Computed values

Within r2SCAN, RhCoNb$_{6}$ in Pm-3, no. 200 is found to have a volume of the unit cell of 132.9 Å³, a number of formula units Z of 1 and a volume per atom of 16.61 Å³.

BiAuO$_{2}$ in P4mm, no. 99 was studied in PBE+D3(BJ), where its unit cell volume (Z = 1) equals 61.75 Å³.

MgO in Fm-3m was studied in r2SCANh, where its cell volume V equals 73.68 Å³, its number of formula units Z equals 4 and its volume per atom equals 9.210 Å³.

Cu$_{4}$Pt$_{5}$Co in P4/mmm, no. 123 was studied in r2SCAN, where its cell volume (10 atoms) equals 134.6 Å³ and its volume per atom equals 13.46 Å³.